Computed values

Hf2ZrTiS8 (P3m1) / PBEsol+DMFT / largest paramagnetic-state d-shell local moment at long times 0.000 μB / largest instantaneous d-shell magnetic moment 1.381 μB
orthorhombic CoSe2(010) surface (Pnnm), 8.6 Å film / PBEsol+DMFT / largest paramagnetic-state d-shell local moment at long times 0.480 μB / largest instantaneous d-shell magnetic moment 1.454 μB / QP mass enhancement 1.740
NiF2 (Pa-3), on the lattice of PdF2 / PBEsol+DMFT / largest paramagnetic-state d-shell local moment at long times 1.955 μB / largest instantaneous d-shell magnetic moment 1.966 μB
TiAuAg2 (I4/mmm), on the lattice of ScAuAg2 / PBEsol+DMFT / largest paramagnetic-state d-shell local moment at long times 0.918 μB / largest instantaneous d-shell magnetic moment 1.846 μB / QP mass enhancement 1.809
Sc2PdZn5 (P2_1/m) / PBEsol+DMFT / largest paramagnetic-state d-shell local moment at long times 0.000 μB / largest instantaneous d-shell magnetic moment 0.686 μB
half-Heusler ZrRhBi, +1% biaxial strain in the (001) plane / PBEsol+DMFT / largest paramagnetic-state d-shell local moment at long times 0.000 μB / largest instantaneous d-shell magnetic moment 1.163 μB
KRuO3 (Pm-3m) / PBEsol+DMFT / largest paramagnetic-state d-shell local moment at long times 0.716 μB / largest instantaneous d-shell magnetic moment 1.793 μB / QP mass enhancement 1.591
AlB2-type NbB2 (P6/mmm) / PBEsol+DMFT / largest paramagnetic-state d-shell local moment at long times 0.076 μB / largest instantaneous d-shell magnetic moment 1.676 μB / QP mass enhancement 1.063